Simulation summary

Crystal, Symmetry, Case, Theory, Remark, Result
LuPdAs, P-62m, electrons, r2SCAN+SOC, "The undoped crystal's own electrons and holes change the coefficient by 10 μV/K or more up to 10²⁰ per cm³ at 300 K, up to 10²¹ at 600 K and up to 10²¹ at 900 K, and the second set's often at heavier doping and lower temperature too. Those values hang on the overlap, and on giving electrons and holes the same relaxation time. r2SCAN can close a real gap. HSE06 gives these bands no gap", "S (600 K, doping 1e+18 cm⁻³) -1 μV/K; S (600 K, doping 1e+19 cm⁻³) -2 μV/K; S (600 K, doping 1e+20 cm⁻³) -8 μV/K; S (600 K, doping 1e+21 cm⁻³) -43 μV/K"
CsF₇Sb₂, C2/c, mobile holes (h⁺), r2SCAN+SOC, -, "S (600 K, doping 1e+18 cm⁻³) 696 μV/K; S (600 K, doping 1e+19 cm⁻³) 498 μV/K; S (600 K, doping 1e+20 cm⁻³) 300 μV/K; S (600 K, doping 1e+21 cm⁻³) 107 μV/K"
Pb2B2O5, P1, electrons, r2SCAN+SOC, -, "S (600 K, doping 1e+18 cm⁻³) -639 μV/K; S (600 K, doping 1e+19 cm⁻³) -441 μV/K; S (600 K, doping 1e+20 cm⁻³) -248 μV/K; S (600 K, doping 1e+21 cm⁻³) -80 μV/K"
Al₂BaP₂, P2₁/c, electron transport, r2SCAN+SOC, "The undoped crystal's own electrons and holes change the coefficient by 10 μV/K or more up to 10¹⁸ per cm³ at 900 K, and the second set's often at heavier doping and lower temperature too. Those values hang on the gap, and on giving electrons and holes the same relaxation time. r2SCAN usually makes a gap too narrow. HSE06 gives these bands a gap of 1.56 eV", "S (600 K, doping 1e+18 cm⁻³) -667 μV/K; S (600 K, doping 1e+19 cm⁻³) -469 μV/K; S (600 K, doping 1e+20 cm⁻³) -276 μV/K; S (600 K, doping 1e+21 cm⁻³) -113 μV/K"
CuInS₅Zn₃, P1, mobile holes (h⁺), HSE06+SOC, -, "S (600 K, doping 1e+18 cm⁻³) 668 μV/K; S (600 K, doping 1e+19 cm⁻³) 470 μV/K; S (600 K, doping 1e+20 cm⁻³) 280 μV/K; S (600 K, doping 1e+21 cm⁻³) 118 μV/K"
O₅Sc₂Sr₂, C2/m, mobile holes (h⁺), r2SCAN+SOC, -, "S (600 K, doping 1e+18 cm⁻³) 744 μV/K; S (600 K, doping 1e+19 cm⁻³) 546 μV/K; S (600 K, doping 1e+20 cm⁻³) 350 μV/K; S (600 K, doping 1e+21 cm⁻³) 168 μV/K"
CuSn2As3, Cc, holes, r2SCAN+SOC, "The undoped crystal's own electrons and holes change the coefficient by 10 μV/K or more up to 10¹⁹ per cm³ at 300 K, up to 10²⁰ at 600 K and up to 10²⁰ at 900 K, and the second set's often at heavier doping and lower temperature too. Those values, of which some even have their sign reversed, hang on the overlap, and on giving electrons and holes the same relaxation time. r2SCAN can close a real gap", "S (600 K, doping 1e+18 cm⁻³) -66 μV/K; S (600 K, doping 1e+19 cm⁻³) -43 μV/K; S (600 K, doping 1e+20 cm⁻³) 102 μV/K; S (600 K, doping 1e+21 cm⁻³) 64 μV/K"
6H-cadmium diiodide, P3̄m1, mobile holes (h⁺), r2SCAN+SOC, -, "S (600 K, doping 1e+18 cm⁻³) 703 μV/K; S (600 K, doping 1e+19 cm⁻³) 505 μV/K; S (600 K, doping 1e+20 cm⁻³) 317 μV/K; S (600 K, doping 1e+21 cm⁻³) 157 μV/K"
Cd4Te2SeS, I-42m, holes, r2SCAN+SOC, "The undoped crystal's own electrons and holes change the coefficient by 10 μV/K or more up to 10¹⁸ per cm³ at 900 K, and the second set's often at heavier doping and lower temperature too. Those values hang on the gap, and on giving electrons and holes the same relaxation time. r2SCAN usually makes a gap too narrow. HSE06 gives these bands a gap of 1.16 eV", "S (600 K, doping 1e+18 cm⁻³) 560 μV/K; S (600 K, doping 1e+19 cm⁻³) 368 μV/K; S (600 K, doping 1e+20 cm⁻³) 202 μV/K; S (600 K, doping 1e+21 cm⁻³) 89 μV/K"
KNaO, P4/nmm, mobile holes (h⁺), r2SCAN+SOC, -, "S (600 K, doping 1e+18 cm⁻³) 866 μV/K; S (600 K, doping 1e+19 cm⁻³) 668 μV/K; S (600 K, doping 1e+20 cm⁻³) 470 μV/K; S (600 K, doping 1e+21 cm⁻³) 280 μV/K"
SmOBr (samarium oxide bromide), P4/nmm, electron transport, HSE06, -, "S (600 K, doping 1e+18 cm⁻³) -561 μV/K; S (600 K, doping 1e+19 cm⁻³) -366 μV/K; S (600 K, doping 1e+20 cm⁻³) -198 μV/K; S (600 K, doping 1e+21 cm⁻³) -144 μV/K"
AsLiMgO₄, Pnma, electron transport, r2SCAN+SOC, -, "S (600 K, doping 1e+18 cm⁻³) -496 μV/K; S (600 K, doping 1e+19 cm⁻³) -300 μV/K; S (600 K, doping 1e+20 cm⁻³) -128 μV/K"
PdO₂ (palladium(IV) oxide), Pnnm, electron transport, r2SCAN+SOC, "The undoped crystal's own electrons and holes change the coefficient by 10 μV/K or more up to 10²⁰ per cm³ at 600 K and up to 10²⁰ at 900 K, and the second set's often at heavier doping and lower temperature too. Those values hang on the gap, and on giving electrons and holes the same relaxation time. r2SCAN usually makes a gap too narrow. HSE06 gives these bands a gap of 1.41 eV", "S (600 K, doping 1e+18 cm⁻³) -65 μV/K; S (600 K, doping 1e+19 cm⁻³) -249 μV/K; S (600 K, doping 1e+20 cm⁻³) -390 μV/K; S (600 K, doping 1e+21 cm⁻³) -212 μV/K"
Li2La2Si3, Cmcm, electrons, r2SCAN+SOC, "The undoped crystal's own electrons and holes change the coefficient by 10 μV/K or more up to 10²⁰ per cm³ at 300 K, up to 10²¹ at 600 K and up to 10²¹ at 900 K, and the second set's often at heavier doping and lower temperature too. Those values hang on the overlap, and on giving electrons and holes the same relaxation time. r2SCAN can close a real gap. HSE06 gives these bands no gap", "S (600 K, doping 1e+18 cm⁻³) -13 μV/K; S (600 K, doping 1e+19 cm⁻³) -14 μV/K; S (600 K, doping 1e+20 cm⁻³) -20 μV/K; S (600 K, doping 1e+21 cm⁻³) -40 μV/K"
chalcopyrite cadmium silicon diarsenide, -, mobile holes (h⁺), r2SCAN+SOC, -, "S (600 K, doping 1e+18 cm⁻³) 537 μV/K; S (600 K, doping 1e+19 cm⁻³) 349 μV/K; S (600 K, doping 1e+20 cm⁻³) 202 μV/K; S (600 K, doping 1e+21 cm⁻³) 98 μV/K"
BaTiO3, Amm2, electrons, r2SCAN+SOC, -, "S (600 K, doping 1e+18 cm⁻³) -677 μV/K; S (600 K, doping 1e+19 cm⁻³) -481 μV/K; S (600 K, doping 1e+20 cm⁻³) -298 μV/K; S (600 K, doping 1e+21 cm⁻³) -161 μV/K"
As₂CaO₇Sr, P1̄, mobile holes (h⁺), HSE06+SOC, "The holes are so heavy that they may hop rather than move in bands, which the calculation assumes", "S (600 K, doping 1e+18 cm⁻³) 812 μV/K; S (600 K, doping 1e+19 cm⁻³) 614 μV/K; S (600 K, doping 1e+20 cm⁻³) 415 μV/K; S (600 K, doping 1e+21 cm⁻³) 217 μV/K"
Ca₂MgWO₆ (calcium magnesium tungstate), P2₁/c, electron transport, r2SCAN+SOC, -, "S (600 K, doping 1e+18 cm⁻³) -745 μV/K; S (600 K, doping 1e+19 cm⁻³) -547 μV/K; S (600 K, doping 1e+20 cm⁻³) -353 μV/K; S (600 K, doping 1e+21 cm⁻³) -182 μV/K"
CaGaGeNSr, P2₁/m, mobile holes (h⁺), HSE06+SOC, -, "S (600 K, doping 1e+18 cm⁻³) 399 μV/K; S (600 K, doping 1e+19 cm⁻³) 310 μV/K; S (600 K, doping 1e+20 cm⁻³) 142 μV/K"
Rb₂Se₂Te, Cmc2₁, mobile holes (h⁺), r2SCAN+SOC, "The undoped crystal's own electrons and holes change the coefficient by 10 μV/K or more up to 10¹⁹ per cm³ at 900 K, and the second set's often at heavier doping and lower temperature too. Those values hang on the gap, and on giving electrons and holes the same relaxation time. r2SCAN usually makes a gap too narrow. HSE06 gives these bands a gap of 1.41 eV", "S (600 K, doping 1e+18 cm⁻³) 682 μV/K; S (600 K, doping 1e+19 cm⁻³) 485 μV/K; S (600 K, doping 1e+20 cm⁻³) 290 μV/K; S (600 K, doping 1e+21 cm⁻³) 111 μV/K"
Cu₂SSe₂Si, Cmc2₁, electron transport, r2SCAN+SOC, "The undoped crystal's own electrons and holes change the coefficient by 10 μV/K or more up to 10¹⁸ per cm³ at 900 K, and the second set's often at heavier doping and lower temperature too. Those values hang on the gap, and on giving electrons and holes the same relaxation time. r2SCAN usually makes a gap too narrow. HSE06 gives these bands a gap of 1.87 eV", "S (600 K, doping 1e+18 cm⁻³) -612 μV/K; S (600 K, doping 1e+19 cm⁻³) -417 μV/K; S (600 K, doping 1e+20 cm⁻³) -238 μV/K; S (600 K, doping 1e+21 cm⁻³) -89 μV/K"
RbBF4, Pnma, holes, HSE06+SOC, "The holes are so heavy that they may hop rather than move in bands, which the calculation assumes", "S (600 K, doping 1e+18 cm⁻³) 946 μV/K; S (600 K, doping 1e+19 cm⁻³) 747 μV/K; S (600 K, doping 1e+20 cm⁻³) 549 μV/K; S (600 K, doping 1e+21 cm⁻³) 350 μV/K"
O₈PVY₂, I4̄m2, mobile holes (h⁺), r2SCAN+SOC, -, "S (600 K, doping 1e+18 cm⁻³) 812 μV/K; S (600 K, doping 1e+19 cm⁻³) 613 μV/K; S (600 K, doping 1e+20 cm⁻³) 416 μV/K; S (600 K, doping 1e+21 cm⁻³) 226 μV/K"
Cr₂Li₂N₈OSr₆, P1̄, electron transport, HSE06+SOC, -, "S (600 K, doping 1e+18 cm⁻³) -702 μV/K; S (600 K, doping 1e+19 cm⁻³) -504 μV/K; S (600 K, doping 1e+20 cm⁻³) -309 μV/K; S (600 K, doping 1e+21 cm⁻³) -137 μV/K"
AlInS₂, C2/c, mobile holes (h⁺), r2SCAN+SOC, "The undoped crystal's own electrons and holes change the coefficient by 10 μV/K or more up to 10¹⁸ per cm³ at 600 K and up to 10¹⁹ at 900 K, and the second set's often at heavier doping and lower temperature too. Those values hang on the gap, and on giving electrons and holes the same relaxation time. r2SCAN usually makes a gap too narrow. HSE06 gives these bands a gap of 0.92 eV", "S (600 K, doping 1e+18 cm⁻³) 652 μV/K; S (600 K, doping 1e+19 cm⁻³) 470 μV/K; S (600 K, doping 1e+20 cm⁻³) 274 μV/K; S (600 K, doping 1e+21 cm⁻³) 96 μV/K"
MgSe₂O₅ (magnesium diselenite), Pbcn, mobile holes (h⁺), HSE06+SOC, -, "S (600 K, doping 1e+18 cm⁻³) 639 μV/K; S (600 K, doping 1e+19 cm⁻³) 441 μV/K; S (600 K, doping 1e+20 cm⁻³) 248 μV/K; S (600 K, doping 1e+21 cm⁻³) 86 μV/K"
BaCaGeS₄, P2₁/m, electron transport, r2SCAN+SOC, -, "S (600 K, doping 1e+18 cm⁻³) -650 μV/K; S (600 K, doping 1e+19 cm⁻³) -453 μV/K; S (600 K, doping 1e+20 cm⁻³) -266 μV/K; S (600 K, doping 1e+21 cm⁻³) -110 μV/K"
CaSiF₆ (calcium fluosilicate), Fm3̄m, mobile holes (h⁺), HSE06+SOC, "The holes are so heavy that they may hop rather than move in bands, which the calculation assumes", "S (600 K, doping 1e+18 cm⁻³) 890 μV/K; S (600 K, doping 1e+19 cm⁻³) 692 μV/K; S (600 K, doping 1e+20 cm⁻³) 493 μV/K; S (600 K, doping 1e+21 cm⁻³) 294 μV/K"
InSe₂Y, R3̄m, mobile holes (h⁺), r2SCAN+SOC, "The undoped crystal's own electrons and holes change the coefficient by 10 μV/K or more up to 10¹⁸ per cm³ at 900 K, and the second set's often at heavier doping and lower temperature too. Those values hang on the gap, and on giving electrons and holes the same relaxation time. r2SCAN usually makes a gap too narrow. HSE06 gives these bands a gap of 1.15 eV", "S (600 K, doping 1e+18 cm⁻³) 410 μV/K; S (600 K, doping 1e+19 cm⁻³) 220 μV/K; S (600 K, doping 1e+20 cm⁻³) 77 μV/K"
Ca2Mg5Si8O22F2, C2/m, electrons, r2SCAN+SOC, -, "S (600 K, doping 1e+18 cm⁻³) -488 μV/K; S (600 K, doping 1e+19 cm⁻³) -293 μV/K; S (600 K, doping 1e+20 cm⁻³) -120 μV/K"
PdSb2, Pa-3, electrons, HSE06+SOC, -, "S (600 K, doping 1e+18 cm⁻³) 30 μV/K; S (600 K, doping 1e+19 cm⁻³) 30 μV/K; S (600 K, doping 1e+20 cm⁻³) 30 μV/K; S (600 K, doping 1e+21 cm⁻³) 9 μV/K"
Pb₂O₃ (dilead trioxide), R3̄, mobile holes (h⁺), HSE06+SOC, -, "S (600 K, doping 1e+18 cm⁻³) 730 μV/K; S (600 K, doping 1e+19 cm⁻³) 531 μV/K; S (600 K, doping 1e+20 cm⁻³) 333 μV/K; S (600 K, doping 1e+21 cm⁻³) 138 μV/K"